Cu1 Ni2 Zn8 (C2/m) by r2SCAN meta-GGA => cell volume V (22 atoms) 280.9 Å³
I3 Ir1 Mo2 Te4 (P312) by r²SCAN+D4 => cell volume V (Z = 2) 600.4 Å³
Au1 O2 Pd1 (C2/m) by r2SCAN meta-GGA => cell volume V (16 atoms) 221.9 Å³
CaAl2Si2O7(OH)2·H2O (Cmcm) by PBE+D3 => cell volume V 681.0 Å³, number of formula units Z 4, volume per atom 8.960 Å³
Au2 Ca1 S2 (I41/amd) by r2SCAN meta-GGA => cell volume V (Z = 4) 446.6 Å³
Cu1 Ir3 Y4 (P4/mmm) by PET-OMat-S (machine-learned potential) => cell volume V 163.1 Å³, number of atoms in the cell 8
Cs3KAu4 (Im-3m) by r2SCAN meta-GGA => cell volume V 597.0 Å³, number of formula units Z 2
C2 Ge1 Pb3 (Cm) by r2SCAN meta-GGA => cell volume V 271.2 Å³, number of atoms in the cell 12
C5 Ge1 Si4 (R3m) by DFT-LDA => cell volume V (hexagonal axes) 335.1 Å³, number of formula units Z 3
CeTcH4 (Ama2) by r2SCAN meta-GGA => cell volume V 239.3 Å³, number of atoms in the cell 24
F2 La2 S1 Se1 (Imm2) by r2SCAN meta-GGA => cell volume V 248.2 Å³, number of formula units Z 2
CsMnBi (P4/nmm) by r2SCAN meta-GGA => cell volume V 219.3 Å³, number of atoms in the cell 6
Al1 Co3 (Fm-3m) by HSE06 hybrid DFT => cell volume V (Z = 4) 191.2 Å³
Ga1 Pt2 Sb1 Zr2 (I-42d) by PET-OMAD-S (machine-learned potential) => cell volume V (Z = 4) 487.2 Å³
Bi2 S4 Sr1 (R-3m) by DFT-LDA => cell volume V (hexagonal axes, Z = 3) 523.9 Å³
Al3 In1 N4 (Pmn21) by HSEsol => cell volume V (16 atoms) 180.8 Å³